DFT results

| formula | functional | remark | calculated band gap (tail states excluded) [eV] |
|---|---|---|---|
| amorphous Te61Ge33As6 | HSE06 hybrid DFT | a learned potential made the glass | 1.308 |